Simulation summary

YAlSe3 (space group Pm) | r2SCAN+rVV10 | cell volume V (10 atoms) 277.3 Å³ | volume per atom 27.73 Å³
K2Na3SiP3 (space group Pnma) | DFT-r2SCAN | cell volume V 912.6 Å³ | number of formula units Z 4 | volume per atom 25.35 Å³
Hf2TiCu3Ga3 (space group Amm2) | PET-OMat-S (machine-learned potential) | cell volume V 282.3 Å³ | number of formula units Z 2
SnICl2 (space group P-1) | r2SCAN+rVV10 | cell volume V 261.6 Å³ | number of atoms in the cell 8
Co2In2ZrTeO10 (space group P21) | r2SCAN+U+rVV10 | cell volume V 369.6 Å³ | number of atoms in the cell 32
In2MoS2 (space group P-6m2) | r2SCAN+rVV10 | cell volume V 318.0 Å³ | number of atoms in the cell 15 | volume per atom 21.20 Å³
Hf2TiNi4Ge4 (space group Immm) | DFT-r2SCAN | cell volume V (22 atoms) 316.8 Å³
Si4C3Sn (space group Cm) | GFN1-xTB (tight binding) | cell volume V (Z = 2) 223.0 Å³
CaTiB4 (space group P6/mmm) | DFT-PBE | cell volume V (Z = 1) 61.26 Å³
Pd2BC2 (space group I4/mmm) | DFT-PBEsol | cell volume V 109.4 Å³ | number of atoms in the cell 10
C6H4BClF3AsO2 (space group C2/c) | r2SCAN+D3(BJ) | cell volume V 1942 Å³ | number of atoms in the cell 144
Ca3Fe3(AsO4)4 (space group P21/c) | r2SCAN+U | cell volume V 711.9 Å³ | number of atoms in the cell 52 | volume per atom 13.69 Å³
Na3Ca3Mg3Sb2PTe3 (space group P31m) | DFT-r2SCAN | cell volume V 428.7 Å³ | number of atoms in the cell 15
CuCo3O4 (space group I4/mmm) | r2SCAN+U | cell volume V (Z = 2) 153.1 Å³ | volume per atom 9.570 Å³
LuBi2O4I (space group P4/mmm) | PET-OMAD-S (machine-learned potential) | cell volume V (Z = 1) 142.7 Å³
LaPtNiSi2 (space group I4mm) | PET-OMat-S (machine-learned potential) | cell volume V 176.3 Å³ | number of atoms in the cell 10 | volume per atom 17.63 Å³